| compound | space group | system | method | remark | result |
|---|---|---|---|---|---|
| Ba2AgGa3Al4 | P-4m2 | - | r2SCAN | - | cell volume per atom 22.8 A^3/atom |
| cubic CdNa₆Br₆Cl₂ | Fm-3m | - | r2SCAN+rVV10 | - | shear elastic modulus 13.4 GPa; Young's modulus (Y) 33.5 GPa; ν 0.25; crystallographic density Dx 3.44 g/cc; bulk modulus of elasticity 22.1 GPa; universal elastic anisotropy index 0.34 |
| nickel germanide (001)/bismuth orthosilicate (100) junction | - | - | r2SCAN+rVV10 | this method failed a lab check: work of separation | work of separation W_sep 1.16 J/m2 |
| rhombohedral HgCd₂Be₂Te₅ | R3m | - | PET-OMat-S+D3(BJ) (machine-learned potential) | - | arithmetic mean of the Voigt and Reuss shear moduli 15.65 GPa; Young's modulus (Voigt–Reuss–Hill average) 42.05 GPa; single-crystal elastic constant C11 63.71 GPa; single-crystal elastic constant C12 29.16 GPa; single-crystal elastic constant C13 32.76 GPa; single-crystal elastic constant C33 93.88 GPa |
| Pa-3 MgSe2(100) on P21/c HfO2(11-1) | - | - | r2SCAN+rVV10 | - | work of separation W_sep 0.705 J/m2; shortest distance across the interface 2.03 angstrom; interface dipole Δ 0.451 eV |
| orthorhombic Li₂GeSe₃ | Imm2 | (001) in-plane biaxial strain of +2% | r2SCAN | - | strain energy 2.742 meV/atom; avg. in-plane stress (+ = tension) 0.910 GPa |
| orthorhombic GaCo₆Mn₅ | Cmmm | - | r2SCAN | - | incompressibility 202 GPa |
| tetragonal Zn₃Ir₄Si | I4/mmm | - | r2SCAN | - | r.m.s. velocity on the Fermi surface 9.79 10⁵ m/s; a-axis plasma frequency 6.72 eV; plasma frequency ωp along b 6.72 eV; intraband plasma frequency for c-axis polarisation 6.32 eV |
| monoclinic terbium disulfide | P2₁/c | electrons in the conduction band | HSE06 | - | thermoelectric power at 300 K and a carrier density of 1e+18 cm⁻³ -364 μV/K; thermoelectric power at 300 K and a carrier density of 1e+19 cm⁻³ -177 μV/K; thermoelectric power at 300 K and a carrier density of 1e+20 cm⁻³ -50 μV/K |
| orthorhombic Ag₃Zn₃Pt₂La₄ | Fmm2 | - | rev-vdW-DF2 | - | electronic density of states near the Fermi level (within about 0.4 eV) 0.719 states/eV per atom |
| orthorhombic Rh₂CoTeO₈ | Cmmm | - | r2SCAN+U | - | E_form -1.10 eV/atom |
| trigonal Al₂₈MgO₄₂ | P3 | - | r2SCAN, harmonic | - | r2SCAN wavenumber of the lowest Γ-point optical phonon (negative when imaginary) 49 cm⁻¹; r2SCAN maximum zone-center phonon frequency without the nonanalytic correction 870 cm⁻¹; lowest cell-doubling phonon frequency (r2SCAN, negative if imaginary) 24 cm⁻¹; r²SCAN minimum phonon frequency (negative if imaginary, otherwise set to 0) 0 cm⁻¹; maximum phonon frequency (r2SCAN) 898 cm⁻¹; avg. phonon freq. (DFT, r2SCAN) 491 cm⁻¹ |
| cubic Cu₆TlO₈Br | Fm-3m | - | HSE06 | - | calculated Eg (one spin channel) 2.23 eV |
| hexagonal Ga2S3 | P61 | F on S's site, site 6a at 0.01 0.67 0.71 | DD-RSH-CAM | - | transition level (1+/1-) above Ev 2.37 eV; transition level (1+/1-) below Ec 1.14 eV |
| tetragonal AlRu₅Y₂Si₂ | P4/mbm | - | r2SCAN | - | reflectivity at 450 nm 46 %; reflectivity at 550 nm 43 %; reflectivity at 633 nm 42 %; reflectivity at 650 nm 42 % |
| niobium arsenide (103)/strontium cyanamide (01-12) junction | - | - | r2SCAN+rVV10 | - | shortest distance across the interface 2.11 angstrom; interface dipole Δ 2.02 eV |
| rhombohedral ordered Sr₀.₃₇₅Ca₀.₆₂₅Te | R-3m | absolute temperature 300 K | r2SCAN+rVV10 | - | frequency below which phonons contribute 50% of κL in 100 nm grains 58 cm⁻¹; frequency below which phonons contribute 90% of κL in 100 nm grains 98 cm⁻¹ |
| rhombohedral Fe₂LaSi | R3m | - | r2SCAN with spin–orbit coupling | - | spin contribution to the magnetization 0.57 T |
| orthorhombic W₂TiSi₆ | C222 | - | r2SCAN, with independent particles | - | thin-film extinction coefficient (k) at λ = 248 nm 3.07; 248 nm refractive index (RI) of the film 3.81 |
| trigonal UAgI₆ | P-31m | - | r2SCAN+rVV10 | - | E_form -0.77 eV/atom |
| Ir₄Si₅(001)/Cu₂CdSiTe₄(001) junction | - | - | r2SCAN+rVV10 | - | shortest distance across the interface 2.37 angstrom; interface dipole Δ 0.78 eV |
| CuInTe2 | I-42d | temperature: 300, bands: hse06, carriers: holes, doping: 19 | perturbation theory (r2SCAN) | - | ε_inf specified in the AMSET settings 11.8 |
| tetragonal Pd₆FeSc | P4/mmm | - | r2SCAN | - | absorption cross section per unit volume of a small sphere in water from 400 to 700 nm 10 μm²/μm³; absorption cross section per unit volume of a small sphere in water from 700 to 1350 nm 4.4 μm²/μm³ |
| chalcopyrite AgInSe2 | I-42d | (110) surface, 4.3 Å film | PBEsol | - | VBM depth below vacuum 5.85 eV |